[rev-vdW-DF2] BrI3Np4O4 [I4mm, #107]: energy of formation = -2.31 eV/atom
[DFT-PBEsol] TaW5 [Cmmm, #65]: energy of formation = -0.07 eV/atom
[DFT-r2SCAN] InO5SiTb [Imma, #74]: energy of formation = -2.84 eV/atom
[DFT-r2SCAN] Ni3OPd [Pm-3m, #221]: energy of formation = -0.21 eV/atom
[DFT-r2SCAN] Ag5Au4Mg [P-1, #2]: energy of formation = -0.17 eV/atom
[r2SCAN+D3(BJ)] AcHgIO6 [P312, #149]: energy of formation = -1.42 eV/atom
[DFT-r2SCAN] Co5Ga3 [Cmmm, #65]: energy of formation = -0.14 eV/atom
[DFT-r2SCAN] B2Nb5Sn [I4/mcm, #140]: energy of formation = -0.48 eV/atom
[DFT-HSE06] AsGeSbZn [I212121, #24]: energy of formation = -0.13 eV/atom
[r2SCAN+rVV10] Sc2Se5Sn [P2/c, #13]: energy of formation = -1.38 eV/atom
[DFT-r2SCAN] Y3AgGa3Ge2 [P-62m]: energy of formation = -0.67 eV/atom
[DFT-r2SCAN] Pt2Ag5Au4 [P2/m]: energy of formation = 0.00 eV/atom
[PET-MAD-S 1.6 (machine-learned potential)] CMoV [P-3m1, #164], 4/4 SL: energy of formation = -0.34 eV/atom
[DFT-r2SCAN] Ga2In4NPSb4 [Pmm2, #25]: energy of formation = -0.07 eV/atom
[r2SCAN+rVV10] CdCl2 [P-3m1, #164]: energy of formation = -1.43 eV/atom; vs experiment: CdCl2 (R-3m): formation enthalpy -391.5 kJ/mol (298 K)
[r2SCAN+rVV10] NP2SSr6 [P21/c, #14]: energy of formation = -1.29 eV/atom